{"formula": "HfTaAl6 (114) surface", "sg": "I4mm", "xc": "r²SCAN", "surface energy [J/m²]": 1.4}
{"formula": "La2Te2S", "sg": "Cmc21", "xc": "r²SCAN+rVV10", "bulk over shear modulus": 2.42, "longitudinal sound speed [km/s]": 3.74, "transverse sound speed [km/s]": 1.93, "mean sound speed [km/s]": 2.16, "Debye temperature [K]": 200, "minimum lattice thermal conductivity [W/(m K)]": 0.41}